{"formula": "tetragonal HfPd2Si2", "sg": "I4/mmm", "xc": "PET-OMAD-S (machine-learned potential)", "remark": "doubtful: the cell is unstable against strain in DFT", "elastic constant C44 [GPa]": 72.95, "Poisson's ratio (Hill average)": 0.351, "longitudinal speed of sound in a polycrystal [km/s]": 5.105, "transverse speed of sound in a polycrystal [km/s]": 2.449, "elastic Debye temperature [K]": 330.0}